First-principles data

## LaCrGa5 (P4/mmm)
r2SCAN + spin-orbit coupling results
orbital moments (spins along c, Cr): -0.029 μB